Simulation summary

r2SCAN meta-GGA predicts that SrAgAuGa₂ (space group Imm2) has a Vzz(Sr) of -2.56 ×10²¹ V/m², an EFG asymmetry (Sr) of 0.55, an absolute value of the nuclear quadrupole coupling constant of strontium of 18.9 MHz, a highest Sr NQR frequency of 3.07 MHz and a Vzz(Ag) of 6.27 ×10²¹ V/m².